Calculated properties

Within r²SCAN, Sc4CoAs in Pnma is found to have a volume per atom of 19.4 Å³ per atom.
Within r²SCAN, BiScMoO6 in P-31c is found to have a volume per atom of 13.2 Å³ per atom.
Within LDA, NbZrTa2Si2 in Fmm2 is found to have a volume per atom of 16.2 Å³ per atom.
B4N2PAs in Cm was studied in GGA-PBEsol, where its volume per atom equals 10.1 Å³ per atom.
Within r2SCAN+rVV10, Bi6Zn2Te4Se2S5 in P3m1 is found to have a volume per atom of 28.1 Å³ per atom.
ZrNbB4 in Immm was studied in r²SCAN, where its volume per atom equals 9.7 Å³ per atom.
Hf2Mo3Cr in R-3m was studied in r²SCAN, where its volume per atom equals 17.3 Å³ per atom.
Within r²SCAN, Rb3Ge2TaO8 in P-3m1 is found to have a volume per atom of 16.5 Å³ per atom.
MnCo4Zn in C2/m was studied in r²SCAN, where its volume per atom equals 11.7 Å³ per atom.
Within GGA-PBEsol, AgZnIn in F-43m is found to have a volume per atom of 20.6 Å³ per atom.
InBPAs in R3m was studied in r2SCAN+D3(BJ), where its volume per atom equals 18.1 Å³ per atom.
Ge2O3(TeO3) in P31m was studied in r²SCAN, where its volume per atom equals 11.1 Å³ per atom.
C28H26N4NiO10 in P-1 was studied in r2SCAN+rVV10, where its volume per atom equals 9.6 Å³ per atom.
C18H10Cl4N2 in P-1 was studied in r2SCAN+rVV10, where its volume per atom equals 11.5 Å³ per atom.
CoAuIn in P3m1 was studied in MACE-MPA-0 (machine-learned potential), where its volume per atom equals 16.6 Å³ per atom.
Within MACE-MPA-0 (machine-learned potential), TaSnSe2 in P-6m2 is found to have a volume per atom of 24.1 Å³ per atom.
BaSrS2 in R-3m was studied in r2SCAN+rVV10, where its volume per atom equals 29.9 Å³ per atom.
Within optB86b-vdW, SbTe2 in P-3m1 is found to have a volume per atom of 31.7 Å³ per atom.
MnFe2Al3 in P4/mmm was studied in r²SCAN (remark: doubtful: it relaxed to a cell whose proportions differ from the given one's by over 8%), where its volume per atom equals 13.1 Å³ per atom.
Within GGA-PBEsol, SnSi3 in P-3m1 (4.5 GPa) is found to have a volume per atom of 22.0 Å³ per atom.
Cd4SnGeO8 in C2/m was studied in MACE-MPA-0 (machine-learned potential), where its volume per atom equals 13.9 Å³ per atom.
Within r2SCAN+rVV10, SrCa4Se5 in C2/m is found to have a volume per atom of 26.7 Å³ per atom.
TaNbN2 in Fmmm was studied in r²SCAN, where its volume per atom equals 12.7 Å³ per atom.
TaPt2Ni in I4/mmm (+3% uniaxial strain along [001]) was studied in BEEF-vdW, where its volume per atom equals 15.1 Å³ per atom.